First-principles data

When Ba2AuBi3 [Pmm2] is calculated with r2SCAN+rVV10, the barium 5p occupation number per atom is 6.0, the centre of gravity of the occupied Ba 5p states with respect to the Fermi energy is -14.22 eV, the gold 5d occupation number per atom is 9.8, the centre of gravity of the occupied Au 5d states with respect to the Fermi energy is -4.67 eV, the bismuth 6s occupation number per atom is 1.9 and the centre of gravity of the occupied Bi 6s states with respect to the Fermi energy is -10.95 eV. We ran r2SCAN on ScCoAl [Pnma] and found that its scandium 3d occupation number per atom is 1.9, its centre of gravity of the occupied Sc 3d states with respect to the Fermi energy is -1.77 eV, its cobalt 3d occupation number per atom is 8.0, its centre of gravity of the occupied Co 3d states with respect to the Fermi energy is -1.85 eV, its aluminum 3p occupation number per atom is 2.5 and its centre of gravity of the occupied Al 3p states with respect to the Fermi energy is -2.54 eV. We ran r2SCAN on W2Al5 [P4/mbm] and found that its tungsten 5d occupation number per atom is 5.3, its centre of gravity of the occupied W 5d states with respect to the Fermi energy is -2.72 eV, its aluminum 3p occupation number per atom is 2.1 and its centre of gravity of the occupied Al 3p states with respect to the Fermi energy is -3.90 eV. We ran r2SCAN on Zr6O [Pnma] and found that its zirconium 4d occupation number per atom is 3.0, its centre of gravity of the occupied Zr 4d states with respect to the Fermi energy is -1.46 eV, its oxygen 2p occupation number per atom is 4.8 and its centre of gravity of the occupied O 2p states with respect to the Fermi energy is -7.08 eV.